When orthorhombic O5PW (P212121, No. 19) is calculated with r²SCAN+U and HSE06, the static dielectric constant ε0 is 10.7.
When Cs2AsOF5 (I4mm) is calculated with r²SCAN, the static dielectric constant ε0 is 5.1.
When CdZnTe2 (R3m) is calculated with r²SCAN and r²SCAN+rVV10, the static dielectric constant ε0 is 10.6.
When Ca2LuRuO6 (P21/c) is calculated with r²SCAN and HSE06, the static dielectric constant ε0 is 22.4.
We ran r²SCAN+U and HSE06 on monoclinic CuFeLa2O6 (P21/c, No. 14) and found that its static dielectric constant ε0 is 29.1.
We ran r²SCAN on CuInSiS4 (I-4) and found that its static dielectric constant ε0 is 9.0.
We ran r²SCAN+rVV10 and PBEsol on RbGdTe4 (P4/nbm) and found that its static dielectric constant ε0 is 14.3.
When Na2ZnGe2S6 (Cc) is calculated with r²SCAN, the static dielectric constant ε0 is 8.4.
We ran r²SCAN on monoclinic BaCuP3Si2 (P21/m, No. 11) and found that its static dielectric constant ε0 is 15.4.
When cubic lithium hexafluoroarsenate (Fm-3m, No. 225) is calculated with r²SCAN, the static dielectric constant ε0 is 5.1.
We ran r²SCAN+U and HSE06 on Mn4OF6 (P42/nmc) and found that its static dielectric constant ε0 is 11.5.
When monoclinic CrCs2F10H4 (P21/c, No. 14) is calculated with r²SCAN+U and HSE06, the static dielectric constant ε0 is 5.3.